DFT results

- Ba2MgCu3As4 [P-4m2]: r2SCAN meta-GGA DOS at EF 0.15 per eV per atom
- fcc Pd(111) on orthorhombic Si₂N₂O(100): r2SCAN+rVV10 shortest nearest-neighbour distance across the interface 2.06 Å
- Fe4GaAl3 [Pmmm]: r2SCAN meta-GGA plasma energy ħω_p 2.09 eV, root mean square (RMS) electron velocity on the Fermi surface 3.11 ×10⁵ m/s, electrical resistivity times electron MFP 39.0 ×10⁻¹⁶ Ω m², smallest intraband plasma frequency 1.98 eV, largest principal plasma frequency 2.19 eV, ρ0λ along the best axis 35.6 ×10⁻¹⁶ Ω m²
- Ti₂Cu₂La₂Ba₂O₁₁ [#123]: r2SCAN meta-GGA shear modulus G 82.2 GPa, modulus of elasticity in tension 208 GPa, negative ratio of transverse to axial strain 0.26, crystal density 6.44 g cm⁻³, bulk modulus 142 GPa, universal anisotropy 0.27
- CrTi3S6 [R-3]: r2SCAN meta-GGA ρλ along the worst axis 98.3 ×10⁻¹⁶ Ω m²
- CoNiB2 [Amm2], at 8 GPa: HSE12s density of states within about 0.2 eV of the Fermi energy 0.295 states/eV per atom, average vF 5.630 10⁵ m/s
- tetragonal CdZnTe₂(100) [zincblende (110)] grown on trigonal HfS₂(0001), coincidence cell 2: r2SCAN+rVV10 with HSE06 band edges valence band discontinuity ΔEv (positive if higher in CdZnTe₂) 1.47 eV, conduction band discontinuity ΔEc (positive if higher in CdZnTe₂) 1.15 eV
- Zr₃Br₂Cl₄ [#156]: r2SCAN+rVV10 calculated energy band gap 0.69 eV
- ZrSiAs2 [Pm]: r2SCAN meta-GGA DOS-weighted average of E − EF over occupied As 4p states -3.67 eV
- Li2GaAlSe4 [I-4]: r2SCAN meta-GGA √⟨u²⟩ per Cartesian component for Li at 298 K 0.150 Å, √⟨u²⟩ per Cartesian component for Ga at 298 K 0.108 Å, √⟨u²⟩ per Cartesian component for Al at 298 K 0.106 Å, √⟨u²⟩ per Cartesian component for Se at 298 K 0.111 Å
- PdAgCo₈ [#12]: r2SCAN meta-GGA average volume per atom 12.0 Å³/atom
- Al₃Ga₃N₅P [#25]: MGGAC density of states within about 0.4 eV of the Fermi energy 0.021 states/eV per atom
- XeF₂ [#139], -0.75% uniaxial strain along [001]: HSE06+BSE binding energy Eb of the lowest-energy direct exciton 3.485 eV, photon energy of the first optically allowed exciton resonance 2.775 eV
- Au₂SrP₄ [#70]: r2SCAN meta-GGA convex hull distance ΔE_hull 22 meV atom⁻¹, atomization energy per atom 3.68 eV/atom, crystal density 6.44 g cm⁻³, DFT+SOC formation energy -0.511 eV/atom
- F-43m InAs(110) on Pm-3m BaZrO3(110): r2SCAN+rVV10 interfacial work of separation 1.15 J m-2, shortest nearest-neighbour distance across the interface 2.18 Å, potential step due to the interface dipole 1.24 eV
- Rh₃NiCa₂ [#166]: r2SCAN meta-GGA elastic stiffness constant C11 215 GPa, elastic stiffness constant C12 106 GPa, elastic stiffness constant C13 78.1 GPa, elastic stiffness constant C33 208 GPa, elastic stiffness constant C44 49.8 GPa, elastic stiffness constant C14 7.6 GPa
- IrTi₃S₆ [#148]: r2SCAN meta-GGA B0 96 GPa
- Zr₂SeS₃ [#12], N replacing S, site 4i at 0.37 0 0.05, in the growth that favours it most: r2SCAN+rVV10 with HSE06 band edges formation energy for EF in the middle of the band gap 1.09 eV
- TiW₂SiC₄ [#156], N replacing C (next to 4 W), 1 in 16: r2SCAN+rVV10 (remark: doubtful: the average over energy may be far from the value at the Fermi level itself, and can even change the other way) density of states within about 0.4 eV of the Fermi energy 0.393 states/eV per atom
- Cd₃SeS₂ [#43], Li replacing Cd, site 16b at 0.01 0.42 0.51: r2SCAN+rVV10 with HSE06 band edges (remark: further charges may be stable) (0/-) CTL above the VBM 0.28 eV, (0/-) CTL below the CBM 1.62 eV
- CsKAuBi [Ama2]: HSE06 hybrid DFT B0 13 GPa
- Rb2Ca2UO6 [C2/m]: HSE06 hybrid DFT calculated direct band gap 4.21 eV, calculated energy gap including spin-orbit interaction 3.89 eV, calculated min. direct gap (incl. SOC) 3.89 eV
- V₃BaO₈ [#11]: r2SCAN+U net spin moment 0.00 Bohr magnetons per atom
- Al₄Zr₂Ho₃ [#193]: r2SCAN meta-GGA average interband ε2 from 800 to 2500 nm 43.9, mean absorption cross section per unit volume of a small sphere in water at wavelengths from 700 to 1350 nm 5.1 μm² per μm³, mean absorption cross section per unit volume of a small sphere in water at wavelengths from 400 to 700 nm 19.4 μm² per μm³
- HfMnAu6 [C2/m], +2.4% uniaxial strain along [010]: HISS net spin moment 0.59 Bohr magnetons per atom
- RuV₃Nb₂ [#166]: r2SCAN meta-GGA unscreened Drude plasma energy 3.86 eV, minimum Drude plasma frequency over polarization directions 3.64 eV, lowest plasmon energy ħω_pl 10.08 eV, total solar absorptance of an opaque surface 38 %, fraction of daylight transmitted by a 10-nm-thick film 11 %, bandwidth of hyperbolic dispersion 0.00 eV
- MoNi6In [P4/mmm]: PET-OMat-S (machine-learned potential) elastic constant C44 94.54 GPa, Poisson's ratio (Voigt–Reuss–Hill average) 0.314, vL (polycrystal) 5.516 km s⁻¹, speed of sound (shear waves, polycrystal) 2.873 km s⁻¹, Debye temperature (elastic) 413.5 K
- CsFeMoO5 [Pna21], (210) surface: r2SCAN meta-GGA surface formation energy 0.35 J m-2
- CuBSeS [I212121]: r2SCAN with spin–orbit coupling Seebeck coefficient α at 900 K without doping -557 μV K⁻¹
- Nd4N2Te3 [Pnma]: r2SCAN+rVV10 distance between the nearest neodymium and nitrogen atoms 2.30 Å, distance between the nearest neodymium and tellurium atoms 3.09 Å
- Sn₄Pt₃Sr₂Ge [#115]: r2SCAN meta-GGA absorption cross section per unit volume of a small sphere in water from 400 to 700 nm 22 μm²/μm³, absorption cross section per unit volume of a small sphere in water from 700 to 1350 nm 4.9 μm²/μm³
- MgLa₆Te₈ [#225]: HSE06 hybrid DFT calculated energy gap including spin-orbit interaction 0.00 eV